formula & symmetry & theory & computed band gap E$_{g}$ [eV] \\
\hline
monoclinic AlOsO$_{4}$ & C2/m & HSE06 hybrid DFT & 1.59 \\